Computed values

Al₂Ag₂Se₃S in #5, Mg on the Al site (Mg_Al) / r2SCAN with HSE06 band edges / (−/0) charge transition level above the VBM 0.20 eV / (−/0) charge transition level below the CBM 2.30 eV